According to r²SCAN, ScInTeSe (R3m, rhombohedral) has an atomic volume of 28.2 Å³/atom.
At the PBE0 level, a magnesium atom occupying a scandium lattice site paired with a vacancy on the oxygen sublattice in cubic Sc₂O₃ shows an ε(+1/0) − E_v of 4.29 eV and an ε(0/−1) − E_v of 5.03 eV.